DFT results

* CoPaO4 (space group #125): hybrid DFT (HSE06) largest sphere-integrated Co moment magnitude 2.99 Bohr magnetons, largest sphere-integrated O moment magnitude 0.12 Bohr magnetons
* LiTl2VCl5 (space group #36): hybrid DFT (HSE06) largest sphere-integrated V moment magnitude 2.51 Bohr magnetons
* AlVO3 (space group P-1): hybrid DFT (HSE06) largest sphere-integrated V moment magnitude 1.50 Bohr magnetons
* YFe2O4 (space group P-1): hybrid DFT (HSE06) largest sphere-integrated Fe moment magnitude 3.91 Bohr magnetons, largest sphere-integrated O moment magnitude 0.20 Bohr magnetons
* NaUO2Cl2 (space group #38): hybrid DFT (HSE06) largest sphere-integrated U moment magnitude 0.88 Bohr magnetons
* AlCrIrO6 (space group #102): hybrid DFT (HSE06) largest sphere-integrated Cr moment magnitude 2.19 Bohr magnetons, largest sphere-integrated Ir moment magnitude 0.35 Bohr magnetons, largest sphere-integrated O moment magnitude 0.18 Bohr magnetons
* TlCuGaF6 (space group #5): hybrid DFT (HSE06) largest sphere-integrated Cu moment magnitude 0.83 Bohr magnetons
* Y3Os2O10 (space group P-1): hybrid DFT (HSE06) largest sphere-integrated Os moment magnitude 0.22 Bohr magnetons, largest sphere-integrated O moment magnitude 0.10 Bohr magnetons
* La2AlCrO6 (space group C2/m): hybrid DFT (HSE06) largest sphere-integrated Cr moment magnitude 2.41 Bohr magnetons
* CsHgF6 (space group #12): hybrid DFT (HSE06) largest sphere-integrated Hg moment magnitude 0.23 Bohr magnetons, largest sphere-integrated F moment magnitude 0.20 Bohr magnetons
* Ba2YMn2F11 (space group P32): hybrid DFT (HSE06) largest sphere-integrated Mn moment magnitude 4.19 Bohr magnetons
* K3Tl3AgBr8 (space group #12): hybrid DFT (HSE06) largest sphere-integrated Ag moment magnitude 0.34 Bohr magnetons, largest sphere-integrated Br moment magnitude 0.14 Bohr magnetons
* AlCrUO6 (space group #163): hybrid DFT (HSE06) largest sphere-integrated Cr moment magnitude 2.41 Bohr magnetons
* Rb3TlMn2Br9 (space group #164): hybrid DFT (HSE06) largest sphere-integrated Mn moment magnitude 4.45 Bohr magnetons, largest sphere-integrated Tl moment magnitude 0.16 Bohr magnetons
* Cs2Cu(CO3)2 (space group #43): hybrid DFT (HSE06) largest sphere-integrated Cu moment magnitude 0.74 Bohr magnetons
* Mo2NCl7 (space group #2): hybrid DFT (HSE06) largest sphere-integrated Mo moment magnitude 0.88 Bohr magnetons, largest sphere-integrated N moment magnitude 0.23 Bohr magnetons
* Sr3Fe2PdO9 (space group #164): hybrid DFT (HSE06) largest sphere-integrated Fe moment magnitude 3.48 Bohr magnetons, largest sphere-integrated Pd moment magnitude 0.24 Bohr magnetons
* Ag3GeF8 (space group C222): hybrid DFT (HSE06) largest sphere-integrated Ag moment magnitude 0.25 Bohr magnetons, largest sphere-integrated F moment magnitude 0.14 Bohr magnetons
* Cu2MgMn3O8 (space group #212): hybrid DFT (HSE06) largest sphere-integrated Mn moment magnitude 2.85 Bohr magnetons, largest sphere-integrated Cu moment magnitude 0.18 Bohr magnetons
* C6H12K2MnN8O16 (space group #2): hybrid DFT (HSE06) largest sphere-integrated Mn moment magnitude 4.26 Bohr magnetons
* Cd2Ga3CrO8 (space group #166): hybrid DFT (HSE06) largest sphere-integrated Cr moment magnitude 2.51 Bohr magnetons
* Nb15MoO41 (space group #5): hybrid DFT (HSE06) largest sphere-integrated O moment magnitude 0.17 Bohr magnetons